Computed values

At the r2SCAN meta-GGA level, Ca2ScPuN4 (No. 10) shows an electron density of states mass of 2.4 m_e, an effective density of conduction states at 300 K of 9e+19 per cm³, a distance to the next conduction band of its spin of 0.05 eV, a hole mass of 1.2 m_e, a hole density of states mass of 1.8 m_e and an effective density of valence states at 300 K of 5.9e+19 per cm³.
According to r²SCAN+rVV10, SrYScTe4 (No. 10) has a shear modulus of 23.4 GPa, a Young's modulus of 57.8 GPa, a Poisson ratio of 0.23, a density of 5.08 g/cm³, a hydrostatic bulk modulus of 35.6 GPa and a universal anisotropy index of 0.69.
At the MEAM (force field) level, Pt2Mo-type VNi2 (+2.4% biaxial strain in the (001) plane) (remark: doubtful: it relaxed to a cell whose proportions differ from the given one's by over 8%) shows an energy relative to the unstrained cell of 15.60 meV/atom and a mean in-plane stress, positive in tension of 8.284 GPa.
According to PET-MAD-S 1.6 (machine-learned potential), IrPTe (No. 198) has a lowest optical phonon at the zone centre (negative if imaginary) of 107.8 cm⁻¹, a mean lattice thermal conductivity at 300 K of 35.28 W/(m K) and a mean lattice thermal conductivity at 300 K with a single isotope of each element of 37.43 W/(m K).
At the r2SCAN meta-GGA level, MgTeO4 (No. 65) shows an isochoric specific heat at 298 K of 0.492 J/(g K).
According to r2SCAN meta-GGA, ScPdGe (No. 189) has a permittivity at 633 nm (ε1) of 4.7 and a permittivity at 633 nm (ε2) of 17.
At the r2SCAN meta-GGA level, Na2CdOsO6 (P21/c) shows an energy above hull of 13 meV/atom, a cohesive energy of 4.20 eV/atom, a density of 6.07 g/cm³ and a formation energy with spin-orbit coupling of -1.364 eV/atom.
At the DFT (PBEsol) level, Mg2HgZnS4 (P3m1) shows an elastic Debye temperature of 258.9 K.